Simulation summary

formula	space group	theory	remark	result
johannsenite (CaMnSi₂O₆)	-	r2SCAN meta-GGA	-	volume of the unit cell 460.8 Å³; number of atoms in the cell 40
Pt1 Sn4	No. 125	r2SCAN meta-GGA	-	cell volume V (Z = 2) 240.3 Å³
Al3 Ca2 Cu2	No. 12	r2SCAN meta-GGA	-	unit cell volume (Z = 2) 274.5 Å³; volume per atom 19.61 Å³
Ba2 Bi1 O1 P1 Zn2	No. 8	DFT (PBEsol)	-	cell volume V 329.9 Å³; number of atoms in the cell 14; volume per atom 23.56 Å³
Co2 Hf5 In4	No. 55	r2SCAN meta-GGA	-	unit cell volume (Z = 2) 422.4 Å³; volume per atom 19.20 Å³
B2 cobalt aluminide	No. 221	rev-vdW-DF2	-	volume of the conventional unit cell 22.84 Å³; number of formula units Z 1
Ca3 Li2 N6	No. 193	r²SCAN+rVV10	-	cell volume V (Z = 2) 268.0 Å³; volume per atom 12.18 Å³
NaTlTe2	I-4m2	DFT (PBEsol)	-	unit-cell volume (8 atoms) 243.9 Å³
O4 Si1 Sn1	No. 88	DFT (PBEsol)	-	volume of the unit cell 244.9 Å³; number of formula units Z 4
TaNb2	Fmmm	DFT (PBE)	-	unit cell volume 218.1 Å³; number of formula units Z 4
C1 Ca1 Ti1	No. 67	r2SCAN meta-GGA	-	unit cell volume (156 atoms) 3276 Å³
rhombohedral barium titanate	-	r2SCAN meta-GGA	-	unit cell volume (hexagonal axes) 194.9 Å³; number of atoms in the cell 15; volume per atom 12.99 Å³
Mo5 Nb2 Ta1	No. 139	DFT (PBEsol)	-	cell volume (16 atoms) 256.9 Å³
Cu1 Th2	No. 140	DFT (PBEsol)	-	unit-cell volume 292.1 Å³; number of atoms in the cell 12
Bi1 Na1 Rb1 Tl1	No. 160	HSE06 hybrid DFT	-	cell volume V (hexagonal axes) 479.2 Å³; number of atoms in the cell 12; volume per atom 39.94 Å³
Ba2 Ca6 La3 Sr1	No. 107	HSE06 hybrid DFT	-	volume of the unit cell (Z = 2) 1129 Å³
Hf3 O1 Si1	No. 63	r2SCAN meta-GGA	-	cell volume 314.0 Å³; number of atoms in the cell 20; volume per atom 15.70 Å³
Co1 Cu2	No. 139	MACE-MPA-0 (machine-learned potential)	-	unit cell volume 69.74 Å³; number of atoms in the cell 6; volume per atom 11.62 Å³
Bi6 Li1 Na1 Pb1 Sn1	No. 11	r²SCAN+rVV10	-	conventional cell volume 617.6 Å³; number of atoms in the cell 20
Al4 As1 In1 P4	No. 82	rSCAN	-	cell volume 436.9 Å³; number of formula units Z 2; volume per atom 21.85 Å³
Co2 In3	No. 164	PET-OMat-S (machine-learned potential)	-	unit-cell volume 89.69 Å³; number of atoms in the cell 5; volume per atom 17.94 Å³
Cd2 Hg1 Te3	No. 115	r2SCAN meta-GGA	-	cell volume 424.0 Å³; number of atoms in the cell 12; volume per atom 35.33 Å³
Ag2 Rh1 Sr6	No. 14	r2SCAN meta-GGA	-	volume of the conventional unit cell (18 atoms) 692.3 Å³; volume per atom 38.46 Å³
HoCo4Sb12	Im-3	DFT (PBE)	-	unit-cell volume (34 atoms) 777.6 Å³; volume per atom 22.87 Å³
barium zinc tungstate	No. 225	r2SCAN meta-GGA	-	cell volume (40 atoms) 536.8 Å³
Gd2 Mo1 O6	No. 142	r²SCAN+U	-	unit cell volume 961.9 Å³; number of formula units Z 8
SrRhNiGa2	I-4m2	PET-OMat-S (machine-learned potential)	-	volume of the conventional unit cell (Z = 2) 190.6 Å³
Co12 Na2 Si7	No. 174	r2SCAN meta-GGA	-	cell volume 255.2 Å³; number of formula units Z 1
FrCs3Br4	Cmmm	r²SCAN+D3(BJ)+SOC	-	cell volume V (16 atoms) 776.1 Å³; volume per atom 48.51 Å³
KMoO2N	Cm	r2SCAN meta-GGA	-	unit-cell volume (Z = 2) 147.1 Å³
ScTiFe2	P4/mmm	r2SCAN meta-GGA	doubtful	cell volume 61.18 Å³; number of formula units Z 1; volume per atom 15.30 Å³
C2H2N2O	Pnma	r²SCAN+D3(BJ)	-	volume of the unit cell 303.5 Å³; number of atoms in the cell 28; volume per atom 10.84 Å³